DFT results

Task: estimate the MACE-MPA-0 (machine-learned potential) result for TiCu3In2 in P4/mmm, tetragonal.
Answer: elastic stiffness constant C44 30.86 GPa, polycrystalline Poisson's ratio ν (Hill average) 0.385, isotropic aggregate VP 3.716 km/s, polycrystalline transverse sound velocity 1.607 km/s and Debye temperature ΘD from the average sound velocity 213.2 K

Task: estimate the MACE-MPA-0 (machine-learned potential) result for Mg2ScTaO6 in R3, rhombohedral.
Answer: elastic stiffness constant C44 87.12 GPa, polycrystalline Poisson's ratio ν (Hill average) 0.267, isotropic aggregate VP 7.098 km/s, polycrystalline transverse sound velocity 4.002 km/s and Debye temperature ΘD from the average sound velocity 589.8 K

Q: What does PET-OMat-S (machine-learned potential) give for ScZnGa in P-62m, hexagonal?
A: The elastic stiffness constant C44 is 58.51 GPa, the polycrystalline Poisson's ratio ν (Hill average) is 0.322, the isotropic aggregate VP is 4.562 km/s, the polycrystalline transverse sound velocity is 2.339 km/s and the Debye temperature ΘD from the average sound velocity is 299.0 K.

Task: estimate the PET-OMAD-S (machine-learned potential) result for RbCdBiBr6 in P312.
Answer: elastic stiffness constant C44 4.78 GPa, polycrystalline Poisson's ratio ν (Hill average) 0.338, isotropic aggregate VP 1.970 km/s, polycrystalline transverse sound velocity 0.974 km/s and Debye temperature ΘD from the average sound velocity 97.09 K

Q: What does SevenNet-l3i5 (machine-learned potential) give for IrMn8 in I4/mmm (remark: not the ground state)?
A: The elastic stiffness constant C44 is 146.6 GPa, the polycrystalline Poisson's ratio ν (Hill average) is 0.373, the isotropic aggregate VP is 6.764 km/s, the polycrystalline transverse sound velocity is 3.040 km/s and the Debye temperature ΘD from the average sound velocity is 450.1 K.

Q: What does MACE-MPA-0 (machine-learned potential) give for Hf2V3Fe in R-3m, rhombohedral?
A: The elastic stiffness constant C44 is 66.37 GPa, the polycrystalline Poisson's ratio ν (Hill average) is 0.344, the isotropic aggregate VP is 4.892 km/s, the polycrystalline transverse sound velocity is 2.388 km/s and the Debye temperature ΘD from the average sound velocity is 319.2 K.

Q: What does PET-OMat-S (machine-learned potential) give for KTlBiH in P3m1, trigonal (at the lattice parameters of KInBiH)?
A: The elastic stiffness constant C44 is 10.48 GPa, the polycrystalline Poisson's ratio ν (Hill average) is 0.296, the isotropic aggregate VP is 2.206 km/s, the polycrystalline transverse sound velocity is 1.187 km/s and the Debye temperature ΘD from the average sound velocity is 126.0 K.

Task: estimate the MACE-MPA-0 (machine-learned potential) result for PdNi4Zn5 in P4/mmm, tetragonal (remark: doubtful: it relaxed to a cell whose proportions differ from the given one's by over 8%).
Answer: elastic stiffness constant C44 94.58 GPa and polycrystalline Poisson's ratio ν (Hill average) 0.369

Task: estimate the PBEsol result for MgPtSn in F-43m.
Answer: elastic stiffness constant C44 35.53 GPa, Drude ħω_p (rms average over x, y and z) 7.201 eV, orientation-averaged ρλ product 9.471 10⁻¹⁶ Ω m², polycrystalline Poisson's ratio ν (Hill average) 0.347, isotropic aggregate VP 4.024 km/s and polycrystalline transverse sound velocity 1.947 km/s

Task: estimate the PET-OMat-S (machine-learned potential) result for CaSn4Se5 in R-3m, rhombohedral.
Answer: elastic stiffness constant C44 38.67 GPa, polycrystalline Poisson's ratio ν (Hill average) 0.276, isotropic aggregate VP 3.816 km/s, polycrystalline transverse sound velocity 2.123 km/s and Debye temperature ΘD from the average sound velocity 232.4 K

Q: What does MACE-MPA-0 (machine-learned potential) give for ZrNb3CrN5 in R3m?
A: The elastic stiffness constant C44 is 146.5 GPa, the polycrystalline Poisson's ratio ν (Hill average) is 0.354, the isotropic aggregate VP is 7.259 km/s, the polycrystalline transverse sound velocity is 3.455 km/s and the Debye temperature ΘD from the average sound velocity is 524.4 K.

Task: estimate the SevenNet-l3i5 (machine-learned potential) result for Ba2HfSe4 in I4/mmm, tetragonal.
Answer: elastic stiffness constant C44 11.55 GPa, polycrystalline Poisson's ratio ν (Hill average) 0.330, isotropic aggregate VP 3.564 km/s, polycrystalline transverse sound velocity 1.794 km/s and Debye temperature ΘD from the average sound velocity 189.2 K

Task: estimate the SevenNet-l3i5 (machine-learned potential) result for Mn3Fe7Co2Pd2 in P4mm, tetragonal.
Answer: elastic stiffness constant C44 101.9 GPa, polycrystalline Poisson's ratio ν (Hill average) 0.360, isotropic aggregate VP 6.283 km/s, polycrystalline transverse sound velocity 2.941 km/s and Debye temperature ΘD from the average sound velocity 432.4 K

Q: What does PET-OMat-S (machine-learned potential) give for V2Mn4GeSi in P4/mmm, tetragonal?
A: The elastic stiffness constant C44 is 85.84 GPa, the polycrystalline Poisson's ratio ν (Hill average) is 0.287, the isotropic aggregate VP is 6.543 km/s, the polycrystalline transverse sound velocity is 3.573 km/s and the Debye temperature ΘD from the average sound velocity is 521.0 K.

Task: estimate the rVV10 result for SnSb4Te7 in P-3m1, trigonal.
Answer: elastic stiffness constant C44 30.12 GPa and polycrystalline Poisson's ratio ν (Hill average) 0.248

Task: estimate the SevenNet-l3i5 (machine-learned potential) result for PtInSi in P4/nmm, tetragonal.
Answer: elastic stiffness constant C44 6.37 GPa, frequency of the highest optical mode at Γ in the computed cell 273.6 cm-1, polycrystalline Poisson's ratio ν (Hill average) 0.436, isotropic aggregate VP 3.373 km/s, polycrystalline transverse sound velocity 1.137 km/s and Debye temperature ΘD from the average sound velocity 143.6 K